First-principles data

Q: What does r²SCAN give for Cu2HgGeSeS3 [Cm]?
A: The S_vib(50 K) is 46.4 J/(mol K), the S_vib(100 K) is 110.4 J/(mol K), the S_vib(200 K) is 212.8 J/(mol K), the S_vib(298 K) is 284.0 J/(mol K), the S_vib(600 K) is 417.6 J/(mol K) and the S_vib(1000 K) is 518.4 J/(mol K).

Q: What does r2SCAN, harmonic, at constant volume give for ordered MgSe0.5S0.5 [P-4m2]?
A: The Cv (r2SCAN, harmonic, T = 298 K) is 44.8 J/(mol K).

Q: What does PBEsol+DMFT give for PtNi2 [C2/m]?
A: The linear specific heat coefficient γ is 29.520 mJ/(mol K²).

Task: estimate the r2SCAN+rVV10 result for Rb4NaNp3Se8 [R-3m].
Answer: energy above the hull (EAH) 17 meV per atom, atomization energy per atom 4.19 eV per atom, DOS at the Fermi level 0.30 per eV per atom, band-structure Sommerfeld coefficient γ_band 11.2 mJ/(mol K²), calculated density 5.69 g/cm3 and formation energy with SOC -1.625 eV per atom

Task: estimate the r²SCAN result for Sc2Mo4Ni3C3 [C2/c].
Answer: energy above the hull (EAH) 70 meV per atom, atomization energy per atom 5.88 eV per atom, DOS at the Fermi level 0.68 per eV per atom, band-structure Sommerfeld coefficient γ_band 19.2 mJ/(mol K²) and calculated density 7.35 g/cm3

Q: What does r²SCAN give for BaCoAgP [P4/nmm]?
A: The energy above the hull (EAH) is 67 meV per atom, the atomization energy per atom is 3.85 eV per atom, the DOS at the Fermi level is 0.55 per eV per atom, the band-structure Sommerfeld coefficient γ_band is 5.24 mJ/(mol K²) and the calculated density is 6.37 g/cm3.

Task: estimate the r²SCAN result for CaSn2O5 [P-1].
Answer: S_vib(50 K) 10.4 J/(mol K), S_vib(100 K) 38.4 J/(mol K), S_vib(200 K) 102.4 J/(mol K), S_vib(298 K) 157.6 J/(mol K), S_vib(600 K) 277.6 J/(mol K) and S_vib(1000 K) 374.4 J/(mol K)

Q: What does r2SCAN, harmonic give for rock-salt ScSb [Fm-3m]?
A: The r²SCAN-calculated S_vib at 298 K is 71.2 J/(mol K), the r2SCAN maximum zone-center phonon frequency without the nonanalytic correction is 210 cm-1, the largest imaginary phonon frequency (r2SCAN, given as negative, 0 if none) is 0 cm-1, the lowest Γ-point optical phonon frequency (r2SCAN, negative if imaginary) is 210 cm-1, the first moment of the normalized r2SCAN phonon density of states is 151 cm-1 and the vibrational zero-point energy at the r²SCAN level is 28.1 meV per atom.

Q: What does r2SCAN+rVV10 give for non-crystalline Si-Al-Ca-O-N (cation ratio Si:Al:Ca = 41:38:21, N/(N+O) = 0.5) (remark: a learned potential made the glass)?
A: The phonon contribution to the entropy at 300 K is 1.62 k_B per atom and the zero-point vibrational energy (ZPVE) is 94.0 meV per atom.

Q: What does r²SCAN give for BaAgCd2 [Cmcm]?
A: The energy above the hull (EAH) is 0.0 meV per atom, the atomization energy per atom is 2.08 eV per atom, the DOS at the Fermi level is 0.43 per eV per atom, the band-structure Sommerfeld coefficient γ_band is 4.08 mJ/(mol K²) and the calculated density is 7.09 g/cm3.

Q: What does r²SCAN give for Y2ScAu6 [C2/m]?
A: The energy above the hull (EAH) is 94 meV per atom, the atomization energy per atom is 4.46 eV per atom, the DOS at the Fermi level is 0.50 per eV per atom, the band-structure Sommerfeld coefficient γ_band is 10.62 mJ/(mol K²), the calculated density is 12.75 g/cm3 and the formation energy with SOC is -0.821 eV per atom.

Q: What does PBEsol+DMFT give for La2Ni3ZnSb4 [P-4m2] (-0.5% uniaxial strain along [110])?
A: The linear specific heat coefficient γ is 10.65 mJ/(mol K²).

Q: What does r²SCAN give for V5Cr4Co [P4/mmm]?
A: The energy above the hull (EAH) is 47 meV per atom, the atomization energy per atom is 4.22 eV per atom, the DOS at the Fermi level is 0.81 per eV per atom, the band-structure Sommerfeld coefficient γ_band is 19.2 mJ/(mol K²) and the calculated density is 6.94 g/cm3.

Q: What does r²SCAN give for AlMo4S8 [F-43m]?
A: The CV at 50 K is 36 J/(mol K), the CV at 100 K is 118 J/(mol K), the CV at 200 K is 230 J/(mol K), the CV at 298 K is 274 J/(mol K), the CV at 600 K is 311 J/(mol K) and the CV at 1000 K is 320 J/(mol K).

Q: What does PBEsol+DMFT give for a Zr2NiSi2(010) slab [C2/m] (3.9 Å film)?
A: The linear specific heat coefficient γ is 5.045 mJ/(mol K²).

Task: estimate the r²SCAN result for PtInSi [P4/nmm].
Answer: energy above the hull (EAH) 0.0 meV per atom, atomization energy per atom 4.78 eV per atom, DOS at the Fermi level 0.30 per eV per atom, band-structure Sommerfeld coefficient γ_band 2.10 mJ/(mol K²), calculated density 10.05 g/cm3 and formation energy with SOC -0.530 eV per atom